4H-germanium / vdW-DF-cx / unit cell volume (8 atoms) 190.8 Å³ / volume per atom 23.85 Å³
cubic perovskite rubidium manganese trifluoride / MACE-MPA-0 (machine-learned potential) / unit cell volume 81.22 Å³ / number of formula units Z 1